{"formula": "trigonal barium indium lead hydride (BaInPbH)", "sg": "P3m1, trigonal", "xc": "LAK", "calculated excess of the least direct gap over the band gap in LAK [eV]": 0.00}